Within r2SCAN+U, Co2(OH)3Br (cobalt hydroxybromide) in C2/m (T = 300 K) is found to have a κ_ph ∥ a of 5.4 W/mK, a b-direction phonon thermal conductivity k_ph of 3.8 W/mK and a κ_L along c of 4.8 W/mK.
Within r2SCAN+U, RuCoSr2O6 in C2/m (T = 300 K) is found to have a κ_ph ∥ a of 3.7 W/mK, a b-direction phonon thermal conductivity k_ph of 4.4 W/mK and a κ_L along c of 4.4 W/mK.
A (010) film of Fe2PVO7 (about 8 Å thick ({11-20} on the underlying hexagonal axes)) was studied in r2SCAN, where its ionisation energy equals 5.21 eV.
Within r2SCAN, NaHfO(AsO4) in C2/c is found to have a cell volume per atom of 13.4 Å³ per atom.